First-principles data

- Cs3Ag2CdCl9 (space group P-3m1): r²SCAN+rVV10 formation energy relative to the convex hull 19 meV per atom, atomization energy per atom 3.00 eV per atom, Fermi-level density of states 0.23 per eV per atom, bare electronic specific heat coefficient γ 8.1 mJ/(mol K²), ρ 4.26 g cm⁻³
- Rb2AgCl3F (space group Immm): r²SCAN+rVV10 formation energy relative to the convex hull 37 meV per atom, atomization energy per atom 3.15 eV per atom, Fermi-level density of states 0.29 per eV per atom, bare electronic specific heat coefficient γ 4.83 mJ/(mol K²), ρ 3.71 g cm⁻³
- MgRuSb (space group Pnma): r²SCAN formation energy relative to the convex hull 101 meV per atom, atomization energy per atom 3.78 eV per atom, Fermi-level density of states 0.50 per eV per atom, bare electronic specific heat coefficient γ 3.51 mJ/(mol K²), ρ 7.15 g cm⁻³, E_form (SOC) -0.260 eV per atom
- Zr4RhPt (space group Cmmm): r²SCAN formation energy relative to the convex hull 31 meV per atom, atomization energy per atom 6.33 eV per atom, Fermi-level density of states 0.61 per eV per atom, bare electronic specific heat coefficient γ 8.64 mJ/(mol K²), ρ 9.35 g cm⁻³, E_form (SOC) -0.675 eV per atom
- RuRh3Pt4 (space group C2/m): r²SCAN formation energy relative to the convex hull 54 meV per atom, atomization energy per atom 5.65 eV per atom, Fermi-level density of states 1.46 per eV per atom, bare electronic specific heat coefficient γ 27.60 mJ/(mol K²), ρ 17.06 g cm⁻³, E_form (SOC) 0.012 eV per atom
- Sc2Hf3Co2 (space group C2/m): r²SCAN formation energy relative to the convex hull 71 meV per atom, atomization energy per atom 5.39 eV per atom, Fermi-level density of states 0.65 per eV per atom, bare electronic specific heat coefficient γ 10.71 mJ/(mol K²), ρ 9.15 g cm⁻³, E_form (SOC) -0.172 eV per atom
- YIr3Si7 (space group R-3c): r²SCAN formation energy relative to the convex hull 0.0 meV per atom, atomization energy per atom 6.04 eV per atom, Fermi-level density of states 0.012 per eV per atom, bare electronic specific heat coefficient γ 0.3 mJ/(mol K²), ρ 8.57 g cm⁻³, E_form (SOC) -0.744 eV per atom
- MgTi3N (space group Pm-3m): r²SCAN formation energy relative to the convex hull 97 meV per atom, atomization energy per atom 4.89 eV per atom, Fermi-level density of states 0.59 per eV per atom, bare electronic specific heat coefficient γ 6.95 mJ/(mol K²), ρ 4.14 g cm⁻³